First-principles data

WPtS2Se2 in Pm by rev-vdW-DF2 => average of the 6 shortest interatomic distances from the W site 2.496 Å